First-principles data

We ran r²SCAN on rhombohedral Rb₃LuCl₆ (space group R3̄) and found that its cell volume (hexagonal axes, Z = 3) is 1037 Å³ and its volume per atom is 34.57 Å³.
We ran r²SCAN on tetragonal Ta₃Mo₂Ir (space group P4/mmm) and found that its unit cell volume is 99.00 Å³, its number of formula units Z is 1 and its volume per atom is 16.50 Å³.
We ran r²SCAN on orthorhombic RbGeBrCl₂ (space group Pna2₁) and found that its cell volume V (20 atoms) is 644.2 Å³.
We ran r²SCAN on cubic La₂Rh₃Sb₂ (space group I2₁3) and found that its unit cell volume (28 atoms) is 664.4 Å³.
When B20 PtGa is calculated with PET-OMAD-S (machine-learned potential), the unit cell volume (Z = 4) is 117.7 Å³ and the volume per atom is 14.72 Å³.
We ran rigid-ion Morse (force field) on orthorhombic Zn₂ZrO₄ (space group Imma) and found that its unit cell volume (28 atoms) is 327.2 Å³ and its volume per atom is 11.69 Å³.
We ran BLYP on tetragonal Pb₄SnTe₅ (space group I4/mmm) and found that its volume of the conventional unit cell is 757.5 Å³ and its number of formula units Z is 2.
When orthorhombic ordered Zn₀.₂₅Cd₀.₇₅Se₀.₂₅Te₀.₇₅ (space group Pmm2) is calculated with MS-PBEl, the conventional cell volume is 256.8 Å³, the number of atoms in the cell is 8 and the volume per atom is 32.11 Å³.
When triclinic Ag₂HgGeTeS₃ (space group P1) is calculated with r²SCAN, the unit cell volume is 199.9 Å³ and the number of formula units Z is 1.
When trigonal Sr₅Nb₃VO₁₅ (space group P3m1) is calculated with PET-OMAD-S (machine-learned potential), the conventional cell volume is 306.3 Å³ and the number of atoms in the cell is 24.
We ran LDA on tetragonal MoIr₂Al (space group P4/mmm) and found that its conventional cell volume is 54.89 Å³ and its number of formula units Z is 1.
We ran r²SCAN on tetragonal ZnIn₂Se₄ (space group P4̄2m) and found that its cell volume (Z = 1) is 191.9 Å³.
When orthorhombic SnPbZr₂O₆ (space group Pmm2) is calculated with GGA-PBE, the unit cell volume is 149.1 Å³ and the number of formula units Z is 1.
When monoclinic K₂CdGeSeS₃ (space group Cm) is calculated with r²SCAN, the volume of the conventional unit cell (Z = 2) is 408.0 Å³ and the volume per atom is 25.50 Å³.
We ran r2SCAN+U on monoclinic Zn₂Cr₂O₇ (space group C2/c) and found that its cell volume V is 556.2 Å³ and its number of atoms in the cell is 44.
We ran r²SCAN on rock-salt VC (space group Fm-3m) and found that its volume of the conventional unit cell is 71.38 Å³ and its number of formula units Z is 4.
When Ti4InPbN2 (space group P-6m2) is calculated with r2SCAN-L, the unit cell volume is 119.5 Å³ and the number of formula units Z is 1.
When monoclinic CuTe₂S (space group Cm) is calculated with rVV10, the conventional cell volume (Z = 2) is 202.5 Å³.
When TaN (space group P63/mmc) is calculated with GGA-PBE, the volume of the unit cell (Z = 2) is 43.05 Å³.
We ran MACE-MPA-0 (machine-learned potential) on TiVO4 (space group Cmmm) and found that its cell volume V is 127.0 Å³ and its number of atoms in the cell is 12.
When orthorhombic Mg₂CdSe₂S (space group Cmc2₁) is calculated with r²SCAN, the unit-cell volume is 619.9 Å³ and the number of formula units Z is 4.
When monoclinic Y₅HfN₆ (space group C2/m) is calculated with r2SCAN+D3(BJ)-ATM, the unit cell volume is 333.6 Å³ and the number of atoms in the cell is 24.
We ran GGA-PBEsol on monoclinic ordered Mg₀.₇₅Zn₀.₂₅S₀.₇₅Te₀.₂₅ (space group Pm) and found that its volume of the conventional unit cell (8 atoms) is 191.3 Å³ and its volume per atom is 23.91 Å³.
When tetragonal Mg₂CdHgTe₄ (space group I4̄) is calculated with GGA-PBEsol, the unit cell volume is 541.2 Å³ and the number of formula units Z is 2.